Computed values

| Compound | Space group | Functional | Result |
|---|---|---|---|
| La3Sb2Te | P-3m1 | DFT (LDA) | cell volume 195.2 Å³; number of atoms in the cell 6 |
| CaWO₄ | I4₁/a, no. 88 | hybrid DFT (HSE06) | cell volume (24 atoms) 315.8 Å³ |
| BaS₂ | Immm, no. 71 | LC-ωPBE | cell volume 180.9 Å³; number of atoms in the cell 6; volume per atom 30.15 Å³ |
| La₂Ag₂ZnHgGa₄ | C222, no. 21 | DFT-PBEsol | cell volume (20 atoms) 407.5 Å³; volume per atom 20.38 Å³ |
| SrMgGe | P4/nmm, no. 129 | DFT (r2SCAN) | cell volume (6 atoms) 156.9 Å³; volume per atom 26.15 Å³ |
| Cu4In3AlO8 | P2/m | DFT (r2SCAN) | cell volume 204.2 Å³; number of formula units Z 1 |
| Ag₉Al₅Ga | R3, no. 146 | PET-OMAD-S (machine-learned potential) | cell volume (hexagonal axes, Z = 3) 791.3 Å³ |
| mixed-valence perovskite CsAuI₃ | - | DFT (LDA) | cell volume 743.0 Å³; number of atoms in the cell 20 |
| Mn₂CoNiSb₂ | P4̄m2, no. 115 | DFT-PBE | cell volume 100.4 Å³; number of atoms in the cell 6 |
| La₃YS₄ | Cmmm, no. 65 | PET-OMAD-S (machine-learned potential) | cell volume 373.6 Å³; number of atoms in the cell 16 |
| Zr₂In | P6₃/mmc, no. 194 | vdW-DF-C09 | cell volume 130.9 Å³; number of formula units Z 2 |
| Ca₅Sb₂Te₂ | Cmce, no. 64 | DFT (r2SCAN) | cell volume 1136 Å³; number of formula units Z 4 |
| wurtzite CdSe | P6₃mc, no. 186 | DFT-PBE | cell volume 120.3 Å³; number of formula units Z 2 |
| AlSb | F4̄3m, no. 216 | SevenNet-l3i5 (machine-learned potential) | cell volume (Z = 4) 242.7 Å³; volume per atom 30.33 Å³ |
| ScIn₄N₅ | I4̄m2, no. 119 | DFT-PBEsol | cell volume (20 atoms) 304.2 Å³ |
| Sr₂In | P6̄2m, no. 189 | DFT (r2SCAN) | cell volume 362.4 Å³; number of atoms in the cell 9; volume per atom 40.27 Å³ |